Crystal & Space group & Theory & Result \\
\hline
IrTeBr & #156 & r2SCAN+rVV10 & volume of the conventional unit cell (6 atoms) 152.6 Å³; volume per atom 25.43 Å³ \\
bismuth selenide bromide & #11 & PET-OMat-S+D3(BJ) (machine-learned potential) & volume of the conventional unit cell (Z = 2) 188.8 Å³ \\
Y$_{2}$RuSi$_{2}$ & #127 & PET-OMAD-S (machine-learned potential) & volume of the conventional unit cell 186.1 Å³; number of formula units Z 2; volume per atom 18.61 Å³ \\
PrNiSi & #109 & r2SCAN & volume of the conventional unit cell 234.1 Å³; number of formula units Z 4; volume per atom 19.51 Å³ \\
caesium hydride & #221 & r2SCAN+rVV10 & volume of the conventional unit cell 53.30 Å³; number of formula units Z 1; volume per atom 26.65 Å³ \\
Co$_{2}$Sn & #62 & r2SCAN & volume of the conventional unit cell 166.1 Å³; number of formula units Z 4 \\
C2 Co2 Sm1 & Fddd & PBE & volume of the conventional unit cell (40 atoms) 462.0 Å³; volume per atom 11.55 Å³ \\
Rb$_{4}$Cr$_{5}$O$_{12}$ & #1 & PBE+U & volume of the conventional unit cell (Z = 1) 321.7 Å³; volume per atom 15.32 Å³ \\
NaSmO$_{2}$ & #141 & PBEsol & volume of the conventional unit cell 228.3 Å³; number of atoms in the cell 16 \\
Au4 Pd3 Tb1 & R$\bar{3}$m & r2SCAN & volume of the conventional unit cell (hexagonal axes, 24 atoms) 416.6 Å³ \\
Ti$_{5}$In$_{3}$ & #193 & SevenNet-0 (machine-learned potential) & volume of the conventional unit cell 309.2 Å³; number of formula units Z 2; volume per atom 19.32 Å³ \\
ZrNbAl$_{4}$ & #216 & PBEsol & volume of the conventional unit cell 394.2 Å³; number of atoms in the cell 24 \\
Zr$_{2}$WIn & #123 & r2SCAN & volume of the conventional unit cell 82.01 Å³; number of atoms in the cell 4 \\
NaLiO & #62 & PBE & volume of the conventional unit cell 125.9 Å³; number of atoms in the cell 12 \\
Li$_{3}$LaI$_{6}$ & #38 & r2SCAN+rVV10 & volume of the conventional unit cell 677.0 Å³; number of atoms in the cell 20 \\
RbAgPd$_{2}$F$_{6}$ & #31 & r2SCAN & volume of the conventional unit cell (20 atoms) 299.4 Å³; volume per atom 14.97 Å³ \\